DFT results

Within DFT-PBEsol, tetragonal Ag2KPO4 (I-42m) is found to have a conventional cell volume of 225.7 Å³ and a number of atoms in the cell of 16.

Within PET-OMAD-S (machine-learned potential), trigonal Ti4CP2N (P-3m1) is found to have a volume of the unit cell (Z = 1) of 96.03 Å³.

orthorhombic Ni3CoMn2 (Cmmm) was studied in SOGGA, where its unit cell volume equals 128.7 Å³ and its number of atoms in the cell equals 12.

Within HSE06+D3, triclinic Au3GaN20O56 (P-1) is found to have a conventional cell volume (80 atoms) of 1046 Å³ and a volume per atom of 13.07 Å³.

tetragonal NiPt2Fe (P4/mmm) was studied in DFT (LDA) (remark: not the ground state), where its conventional cell volume (Z = 1) equals 51.51 Å³.

orthorhombic CuAgN (Cmce) was studied in DFT-PBEsol, where its conventional cell volume equals 316.7 Å³ and its number of formula units Z equals 8.

Within r2SCAN+rVV10, monoclinic Pu3K2Cl8 (C2/m) is found to have a unit cell volume (26 atoms) of 789.9 Å³ and a volume per atom of 30.38 Å³.

Within DFT-r2SCAN, AlSiGeTaO8 (I-4m2) is found to have a volume of the conventional unit cell of 241.4 Å³ and a number of formula units Z of 2.

Within PET-OMAD-S (machine-learned potential), trigonal Hf2CN (P-3m1) is found to have a unit cell volume (4 atoms) of 47.43 Å³.

Within PET-MAD-S 1.6 (machine-learned potential), monoclinic GaInSb2 (Cm) is found to have a cell volume of 256.0 Å³ and a number of atoms in the cell of 8.

Within PET-MAD-S 1.6 (machine-learned potential), cubic cadmium sulfide (F-43m) is found to have a unit cell volume (8 atoms) of 202.9 Å³.

monoclinic GaCuLi2F6 (C2/m) was studied in PBEsol+D3(BJ), where its unit cell volume equals 222.9 Å³ and its number of atoms in the cell equals 20.

Within r2SCAN+rVV10, Ba2CeUAs4 (P2/m) is found to have a conventional cell volume (Z = 1) of 244.2 Å³ and a volume per atom of 30.52 Å³.

Within PET-OMAD-S (machine-learned potential), monoclinic Si2GeSb4 (P21/m) is found to have a unit cell volume of 438.8 Å³ and a number of formula units Z of 2.

cubic xenon (Fm-3m) was studied in PBEsol+D3, where its conventional cell volume equals 215.0 Å³, its number of atoms in the cell equals 4 and its volume per atom equals 53.75 Å³.

Within DFT-r2SCAN, orthorhombic GaPr2 (Pnma) is found to have a cell volume (12 atoms) of 347.4 Å³.